Task: estimate the DFT (r2SCAN) result for Pd₂P₄S₁₁O in P2, no. 3 (remark: doubtful: the cell and its end members may not have kept one structure).
Answer: E_mix (ref. PdP₂O₆ and PdP₂S₆, both Pmna) 15.35 meV per atom